Computed values

When InGa2Se3 (C2/m) is calculated with rev-vdW-DF2, the cell volume is 635.0 Å³ and the number of formula units Z is 4.